Computed values

formula	symmetry	method	m_e* [m₀]
yttrium indium oxide	No. 8	PBEsol	0.32